Computed values

Formula, Symmetry, Functional, Result
ZrTe₂, #164, vdW-DF-cx, net magnetic moment 0.00 μB/atom
SNAS (NbAl₃Sr₃Si₂O₁₄), -, DFT (r2SCAN), bulk modulus 107 GPa